* K2PdF4 [C2/m], electrons: r2SCAN+SOC (remark: The electrons are so heavy that they may hop rather than move in bands, which the calculation assumes) largest ratio of power factor to scattering time at room temperature 14 ×10¹⁰ W/(m K² s), largest ratio of power factor to scattering time at 600 K 14 ×10¹⁰ W/(m K² s), largest ratio of power factor to scattering time at 900 K 11 ×10¹⁰ W/(m K² s)
* Sr6YRh(BO3)6 [R-3], electrons: HSE06+SOC (remark: The electrons are so heavy that they may hop rather than move in bands, which the calculation assumes) largest ratio of power factor to scattering time at room temperature 7.5 ×10¹⁰ W/(m K² s), largest ratio of power factor to scattering time at 600 K 6.9 ×10¹⁰ W/(m K² s), largest ratio of power factor to scattering time at 900 K 5.4 ×10¹⁰ W/(m K² s)
* coesite (silica) [C2/c, #15], conduction electrons: HSE06+SOC largest ratio of power factor to scattering time at room temperature 2.8 ×10¹⁰ W/(m K² s), largest ratio of power factor to scattering time at 600 K 8.0 ×10¹⁰ W/(m K² s), largest ratio of power factor to scattering time at 900 K 14 ×10¹⁰ W/(m K² s)
* Ag2SiSe3 [Cmc2_1, #36], holes: HSE06+SOC (PF/τ)_max (600 K, abs(S) ≥ 100 μV/K) 15 ×10¹⁰ W/(m K² s)
* strontium metatantalate (SrTa2O6) [Pnma, #62], holes: HSE06+SOC (remark: The holes are so heavy that they may hop rather than move in bands, which the calculation assumes) largest ratio of power factor to scattering time at room temperature 12 ×10¹⁰ W/(m K² s), largest ratio of power factor to scattering time at 600 K 14 ×10¹⁰ W/(m K² s), largest ratio of power factor to scattering time at 900 K 15 ×10¹⁰ W/(m K² s)
* beryllium selenide (BeSe) [P4_2/mnm, #136], holes: HSE06+SOC (PF/τ)_max (300 K, abs(S) ≥ 100 μV/K) 5.8 ×10¹⁰ W/(m K² s), (PF/τ)_max (600 K, abs(S) ≥ 100 μV/K) 19 ×10¹⁰ W/(m K² s)
* Ag2ZrTe3 [C2/m, #12], holes: r2SCAN+SOC (remark: The undoped crystal's own electrons and holes change the coefficient by 10 μV/K or more up to 10¹⁹ per cm³ at 600 K and up to 10²⁰ at 900 K, and the second set's often at heavier doping and lower temperature too. Those values hang on the gap, and on giving electrons and holes the same relaxation time. r2SCAN usually makes a gap too narrow) (PF/τ)_max (300 K, abs(S) ≥ 100 μV/K) 6.7 ×10¹⁰ W/(m K² s)
* TiRuRhAl [F-43m], holes: r2SCAN+SOC (remark: The undoped crystal's own electrons and holes change the coefficient by 10 μV/K or more up to 10¹⁹ per cm³ at 300 K, up to 10²⁰ at 600 K and up to 10²⁰ at 900 K, and the second set's often at heavier doping and lower temperature too. Those values, of which some even have their sign reversed, hang on the gap, and on giving electrons and holes the same relaxation time. HSE06 gives these bands a gap of 0.45 eV) (PF/τ)_max (300 K, abs(S) ≥ 100 μV/K) 7.8 ×10¹⁰ W/(m K² s), (PF/τ)_max (600 K, abs(S) ≥ 100 μV/K) 21 ×10¹⁰ W/(m K² s), (PF/τ)_max (900 K, abs(S) ≥ 100 μV/K) 42 ×10¹⁰ W/(m K² s)
* RbZn2(BO3)Cl2 [R32, #155], holes: HSE06+SOC largest ratio of power factor to scattering time at room temperature 12 ×10¹⁰ W/(m K² s), largest ratio of power factor to scattering time at 600 K 19 ×10¹⁰ W/(m K² s), largest ratio of power factor to scattering time at 900 K 21 ×10¹⁰ W/(m K² s)
* α-PbO [P4/nmm], holes: HSE06+SOC largest ratio of power factor to scattering time at room temperature 9.3 ×10¹⁰ W/(m K² s), largest ratio of power factor to scattering time at 600 K 22 ×10¹⁰ W/(m K² s), largest ratio of power factor to scattering time at 900 K 35 ×10¹⁰ W/(m K² s)
* double perovskite Sr2CdTeO6, holes: r2SCAN+SOC largest ratio of power factor to scattering time at room temperature 12 ×10¹⁰ W/(m K² s), largest ratio of power factor to scattering time at 600 K 19 ×10¹⁰ W/(m K² s), largest ratio of power factor to scattering time at 900 K 18 ×10¹⁰ W/(m K² s)
* MgB12C2 [C2/c], electrons: HSE06+SOC (PF/τ)_max (300 K, abs(S) ≥ 100 μV/K) 4.0 ×10¹⁰ W/(m K² s)